tetragonal Mo2V5Ti [I4/mmm, tetragonal] was studied in optB88-vdW, where its DOS within ~0.2 eV of E_F equals 1.610 states/eV per atom.
CoV [Pm-3m] was studied in MS-B86bl, where its DOS within ~0.2 eV of E_F equals 0.586 states/eV per atom, its average Fermi velocity equals 3.038 10⁵ m/s, its spin polarisation in the vicinity of the Fermi level equals 62.52 % and its maximum spin magnetic moment on a single atom equals 1.413 μ_B.
orthorhombic Sc4Te3Se [Cmmm, orthorhombic] (uniaxially strained by -1.2% along [100]) was studied in TASK, where its DOS within ~0.2 eV of E_F equals 0.585 states/eV per atom.
Within PBEsol, orthorhombic Al4Pt2WTi [Pmm2, orthorhombic] (ε_biax = -2% in the (001) plane) is found to have a DOS within ~0.2 eV of E_F of 0.512 states/eV per atom, a ΔE vs. the undeformed cell of 11.53 meV per atom and an average in-plane stress (σ_xx + σ_yy)/2 (tensile > 0) of -6.346 GPa.
Within SCAN+rVV10, orthorhombic MoTaAs2 [Imm2, orthorhombic] (ε_biax = -2% in the (100) plane) is found to have a DOS within ~0.2 eV of E_F of 0.332 states/eV per atom, an average Fermi velocity of 5.151 10⁵ m/s, a ΔE vs. the undeformed cell of 13.65 meV per atom and an average in-plane stress (σ_xx + σ_yy)/2 (tensile > 0) of -6.592 GPa.
Within PBEsol, Zr4CdSiC2 [P-6m2] (on the lattice of Zr4InSiC2) is found to have a DOS within ~0.2 eV of E_F of 0.530 states/eV per atom.
Nb5Pt [C2/m] was studied in LDA, where its DOS within ~0.2 eV of E_F equals 0.832 states/eV per atom.
monoclinic Ge2SnTe4 [C2/m, monoclinic] (ε_biax = -1.6% in the (001) plane) was studied in LDA, where its DOS within ~0.2 eV of E_F equals 0.411 states/eV per atom.
hexagonal Cu2Ni3La [P6/mmm, hexagonal] was studied in HISS, where its DOS within ~0.2 eV of E_F equals 0.281 states/eV per atom.
cubic Ga2Ir [Fm-3m, cubic] was studied in N12-SX, where its DOS within ~0.2 eV of E_F equals 0.354 states/eV per atom and its average Fermi velocity equals 10.82 10⁵ m/s.
tetragonal Pd4Sr2As3 [I-4m2, tetragonal] (ε_biax = -0.5% in the (001) plane) was studied in r2SCAN, where its DOS within ~0.2 eV of E_F equals 0.422 states/eV per atom, its ΔE vs. the undeformed cell equals 0.548 meV per atom and its average in-plane stress (σ_xx + σ_yy)/2 (tensile > 0) equals -0.662 GPa.
orthorhombic Ta6Te3S [Amm2, orthorhombic] (uniaxially strained by -3% along [010]) was studied in HISS+SOC, where its DOS within ~0.2 eV of E_F equals 0.425 states/eV per atom.